Simulation summary

Within PET-MAD-S 1.6 (machine-learned potential), CaTaIr in P4/nmm, #129 is found to have a unit cell volume (Z = 2) of 141.7 Å³ and a volume per atom of 23.61 Å³.
Within r2SCAN, Be3CdS4 in P-43m, #215 is found to have a unit cell volume of 135.8 Å³ and a number of atoms in the cell of 8.
PbF2 in Fm-3m, #225 was studied in BLYP, where its volume of the conventional unit cell equals 222.8 Å³, its number of formula units Z equals 4 and its volume per atom equals 18.57 Å³.
Within r2SCAN, TiTaNb2N4 in P3m1, #156 is found to have a unit cell volume of 84.70 Å³, a number of atoms in the cell of 8 and a volume per atom of 10.59 Å³.
Within r2SCAN, In3NAsSb in Cm is found to have a unit cell volume (Z = 2) of 309.5 Å³.
Within r2SCAN, Na4CuO4 in C2/m is found to have a cell volume of 232.7 Å³ and a number of formula units Z of 2.
NiPtGa in C2/m, #12 was studied in r2SCAN, where its cell volume equals 159.0 Å³ and its number of atoms in the cell equals 12.
Pt2Ga2Te5 in P-3m1, #164 was studied in r2SCAN+rVV10, where its unit cell volume equals 486.4 Å³ and its number of atoms in the cell equals 18.
Within PBEsol, Al3PAs2 in I-4m2, #119 is found to have a unit cell volume of 264.8 Å³ and a number of formula units Z of 2.
Lu2BiO4I in P4mm, #99 was studied in optB86b-vdW, where its volume of the conventional unit cell (Z = 1) equals 140.5 Å³.
Within PET-OMAD-S (machine-learned potential), Hg2SnSiAs4 in C2 is found to have a cell volume V (16 atoms) of 414.6 Å³.
ZnTa2(P2O7)3 in P2_1/c, #14 was studied in r2SCAN, where its conventional cell volume (Z = 2) equals 793.8 Å³ and its volume per atom equals 13.23 Å³.
GeSn2 in P-3m1 was studied in PBE, where its cell volume equals 193.8 Å³ and its number of formula units Z equals 2.
Within r2SCAN+rVV10, V2S in P4/nmm, #129 is found to have a unit cell volume (6 atoms) of 85.50 Å³.
MgIn5O8 in F-43m was studied in PBEsol, where its unit-cell volume (56 atoms) equals 758.7 Å³ and its volume per atom equals 13.55 Å³.
beta-Mo2N was studied in PBEsol, where its unit cell volume (Z = 4) equals 141.4 Å³.